DFT results

* orthorhombic LaLuSi2 (Amm2): HSE06 (remark: without LO-TO splitting) highest zone-center phonon 335 cm-1
* bixbyite In2O3 (Ia-3), In vacancy: r²SCAN (remark: v_In(+2) can rearrange into a lower defect; the host may rearrange around v_In(+2); the host may rearrange around v_In(+1)) transition level above valence band (+2/+1) -0.13 eV
* monoclinic BaYZn3Ag (Cc): r²SCAN mean distance from Zn to its 3 nearest neighbours 2.620 Å, mean distance from Ag to its 3 nearest neighbours 2.697 Å
* non-crystalline Zr0.81Ba0.19O1.81: r2SCAN+rVV10 (remark: a learned potential made the glass) density 5.360 g/cm³, Young's modulus 108.824 GPa, mean coordination of the cations 6.549, mean bond length 2.283 Å, formation energy -3.604 eV/atom
* MgYCo4 (F-43m): PET-OMat-S (machine-learned potential) formation energy -0.14 eV/atom
* Ba8Pd3Pt2 (C2/m): r²SCAN elastic constant (C11) 35.3 GPa, elastic constant (C12) 13.9 GPa, elastic constant (C13) 12.9 GPa, elastic constant (C22) 34.7 GPa, elastic constant (C23) 13.2 GPa, elastic constant (C33) 24.9 GPa
* rhombohedral Bi2Nb3Te5 (10-11) surface (R3m): r2SCAN+rVV10 (remark: may be polar) surface energy 0.94 J/m2
* BiMnSe2I (C2/m): r2SCAN+rVV10 (remark: without LO-TO splitting) highest zone-center phonon 200 cm-1
* Rb3GdSi2O7 (P63/mmc): r²SCAN energy above hull 0.0 meV/atom, cohesive energy 5.61 eV/atom, density 4.50 g/cm³
* C13H15NO4Zn (P-1): r2SCAN+SOC valence spin splitting 0.00 meV, valence spin splitting coefficient α 0.00 eV Å, conduction spin splitting 0.00 meV, conduction spin splitting coefficient α 0.00 eV Å
* tetragonal Ta2MoAlN2 (P4/nmm), neutral C at an interstitial site (C_{i}), 48 atoms per supercell: r2SCAN+D3(BJ)-ATM+SOC density of states within about 0.4 eV of the Fermi level 0.315 states/eV per atom
* TaGe (P213): r²SCAN (remark: without LO-TO splitting) highest zone-center phonon 279 cm-1